Computed values

Crystal & Space group & Case & Theory & Remark & Result & lab value \\
\hline
RhPdAgIn & #216 & - & DFT-r2SCAN & - & mean net atomic charge of Rh from Bader analysis -0.40 e; mean net atomic charge of Pd from Bader analysis -0.35 e; mean net atomic charge of Ag from Bader analysis 0.02 e; mean net atomic charge of In from Bader analysis 0.72 e & - \\
UCl2F2 & C2/m, #12 & - & r²SCAN+rVV10 & - & conduction-band mass along the layers 19 m_e; DOS effective mass m$_d$* of the conduction band 17 m_e; effective density of states for electrons at T = 300 K 1.8e+21 cm^-3; energy separation to the next conduction band of the same spin 0.01 eV; energy offset to the CBM of the other spin channel 0.61 eV; hole mass 21 m_e & - \\
rock-salt strontia & - & - & fully quasi-harmonic phonons in HSE06 (with r²SCAN's k-mesh correction) & - & α$_V$/3 (300 K, full QHA, HSE06) 14.0 10⁻⁶/K & linear thermal expansion coefficient 13.95 10⁻⁶/K (cubic, 298 to 1473 K) \\
elpasolite K$_2$LiAlH$_6$ & - & P = 4.5 GPa & DFT (LDA) & - & softest optical mode frequency at q = 0 (negative if unstable) 185.9 1/cm; average electronic part of the relative permittivity 3.936; direction-averaged n(0) 1.984; birefringence Δn (n$_e$ − n$_o$) 0.000 & - \\
triclinic copper(II) tungstate & #2 & P = 3 GPa & DFT-PBEsol & - & density of electronic states g(E) within roughly 0.4 eV on either side of the Fermi level 0.491 states/eV per atom & - \\
MgZn7O8 & Cm & holes & r²SCAN with spin–orbit coupling & - & thermopower S with 1e+18 carriers/cm³ at 600 K 755 μV/K; thermopower S with 1e+19 carriers/cm³ at 600 K 557 μV/K; thermopower S with 1e+20 carriers/cm³ at 600 K 361 μV/K; thermopower S with 1e+21 carriers/cm³ at 600 K 181 μV/K & - \\
GaTeCl & #58 & p-type conduction & HSE06 with spin–orbit coupling & - & thermopower S with 1e+18 carriers/cm³ at 300 K 442 μV/K; thermopower S with 1e+19 carriers/cm³ at 300 K 251 μV/K; thermopower S with 1e+20 carriers/cm³ at 300 K 98 μV/K; thermopower S with 1e+21 carriers/cm³ at 300 K 35 μV/K & - \\
Li3Hg2In3Se8 & P-4 & - & DFT (LDA) & doubtful: it includes the strain energy of another functional's geometry & formation enthalpy -0.67 eV/atom & - \\
V$_2$TiReS$_8$ & #25 & - & HSE06+D3(BJ) & - & atomic volume 16.4 Å3/atom & - \\
(H$_3$O)BF$_4$ & #2 & - & r²SCAN+rVV10 & - & F 2p orbital occupancy per atom 5.5; barycentre of the filled part of the F 2p band referenced to the valence band edge E$_v$ -1.86 eV & - \\
MgZnCoF6 & P-31c & - & r²SCAN+U & - & stiffness coefficient c$_{11}$ 171 GPa; stiffness coefficient c$_{12}$ 84.8 GPa; stiffness coefficient c$_{13}$ 81.3 GPa; stiffness coefficient c$_{33}$ 122 GPa; stiffness coefficient c$_{44}$ 60.3 GPa; stiffness coefficient c$_{15}$ -3.3 GPa & - \\
Cu$_5$In & #189 & - & WC & - & density of electronic states g(E) within roughly 0.2 eV on either side of the Fermi level 0.296 states/eV per atom & - \\
SrCuCr$_2$O$_8$ & #2 & - & DFT-r2SCAN & - & high-frequency edge of the phonon DOS 995 1/cm; highest LO phonon frequency at Γ 995 1/cm; average phonon frequency ⟨ω⟩ 391 1/cm; Debye temperature from the mean lattice vibrational frequency 751 K; width of the widest forbidden frequency range between phonon bands 358 1/cm; zero-point vibrational energy 72.8 meV atom⁻¹ & - \\
FeTa2Te6 & P-1 & - & r²SCAN+rVV10 & - & calculated energy gap 0.00 eV & - \\
VPdPt$_{14}$ & #123 & - & DFT-r2SCAN & - & plasma frequency ω$_p$ 5.03 eV; Fermi-surface rms average of v$_F$ 3.17 ×10⁵ m/s; resistivity–mean free path product (ρλ) 7.02 ×10⁻¹⁶ Ω m²; smallest intraband plasma frequency 4.60 eV; ω$_p$,max 5.23 eV; electrical resistivity times electron mean free path (ρ·λ) for transport along the best axis 6.65 ×10⁻¹⁶ Ω m² & - \\
Ac2BiO2 & Cmce & temperature: 300, bands: hse06, doping: 20 & Boltzmann transport at a constant relaxation time (r²SCAN's bands fitted to HSE06's, with spin-orbit coupling) & - & Seebeck coefficient at 300 K and a hole concentration of 10²⁰ cm⁻³ in the constant relaxation time approximation 179 μV/K; hole conductivity effective mass m*$_c$ (p = 10²⁰ cm⁻³, T = 300 K) 0.25 m_e; complexity factor N$_v$*K* at a hole doping level of 10²⁰ cm⁻³ and T = 300 K 17.7; maximum p-type power factor at 300 K (τ = 10 fs) 35.9 μW/(cm K²); peak thermoelectric power factor (PF) for holes along the most favourable axis at 300 K with a constant relaxation time of 10 fs 60.4 μW/(cm K²); p-type power factor anisotropy at 300 K (best-axis peak over worst-axis value at the same doping) 338.4 & - \\